Simulation summary

1. rhombohedral AlF3(01-12)/monoclinic ScTaO4(010) heterointerface: r2SCAN+rVV10 with HSE06 band edges valence band offset ΔE_v (positive if lower in ScTaO4) -2.92 eV, conduction band offset ΔE_c (positive if lower in ScTaO4) 2.04 eV
2. orthorhombic InGaN2(100) [wurtzite (11-20)]/β-SiB3(110) heterointerface: r2SCAN+rVV10 with HSE06 band edges valence band offset ΔE_v (positive if lower in SiB3) -0.45 eV, conduction band offset ΔE_c (positive if lower in SiB3) -1.05 eV
3. F-43m ZnSe(100) on I-42d SiO2(110): r2SCAN+rVV10 with HSE06 band edges valence band offset ΔE_v (positive if lower in SiO2) 3.00 eV, conduction band offset ΔE_c (positive if lower in SiO2) -2.49 eV
4. cubic K2Pt(110)/cubic InAs(110) heterointerface: r2SCAN+rVV10 with HSE06 band edges valence band offset ΔE_v (positive if lower in InAs) -0.69 eV, conduction band offset ΔE_c (positive if lower in InAs) 0.84 eV
5. trigonal Mg3Nb6O11(0001)/hexagonal MoSe2(0001) heterointerface: r2SCAN+rVV10 with HSE06 band edges valence band offset ΔE_v (positive if lower in MoSe2) 0.429 eV, conduction band offset ΔE_c (positive if lower in MoSe2) 0.209 eV
6. P41212 SiO2(100) on Fd-3m Si(111), fit 2: r2SCAN+rVV10 with HSE06 band edges valence band offset ΔE_v (positive if lower in Si) -3.68 eV, conduction band offset ΔE_c (positive if lower in Si) 2.76 eV; vs observed: the interface of SiO2 with Si: valence band offset 4.5 eV (Si's edge is the higher, thermally grown amorphous SiO2 on crystalline Si), conduction band offset 3.1 eV (SiO2's edge is the higher, thermal oxide film on silicon)
7. SiO2(101) (I-42d)/tetragonal YPO4(110) heterointerface: r2SCAN+rVV10 with HSE06 band edges valence band offset ΔE_v (positive if lower in YPO4) -0.47 eV, conduction band offset ΔE_c (positive if lower in YPO4) -0.52 eV
8. F-43m CdSe(110) on P42/mnm GeO2(110): r2SCAN+rVV10 with HSE06 band edges valence band offset ΔE_v (positive if lower in GeO2) 2.10 eV, conduction band offset ΔE_c (positive if lower in GeO2) -0.264 eV
9. cubic ZnS(110)/cubic Si(110) heterointerface: r2SCAN+rVV10 valence band offset ΔE_v (positive if lower in Si) -1.41 eV; vs observed: the interface of Si with ZnS: valence band offset 0.7 eV (in size, (111) face)
10. Fm-3m PbS(110) on I4/mmm CsAuCl3(112): r2SCAN+rVV10 with HSE06 band edges valence band offset ΔE_v (positive if lower in CsAuCl3) 1.08 eV, conduction band offset ΔE_c (positive if lower in CsAuCl3) 0.683 eV
11. rhombohedral CdCN2(01-12)/M'-GdTaO4(001) heterointerface: r2SCAN+rVV10 with HSE06 band edges (remark: 4f levels left out) valence band offset ΔE_v (positive if lower in GdTaO4) 2.45 eV, conduction band offset ΔE_c (positive if lower in GdTaO4) 0.44 eV
12. InSe(0001) (P63/mmc)/orthorhombic Na2PtO2(001) heterointerface: r2SCAN+rVV10 with HSE06 band edges valence band offset ΔE_v (positive if lower in Na2PtO2) -0.74 eV, conduction band offset ΔE_c (positive if lower in Na2PtO2) -2.81 eV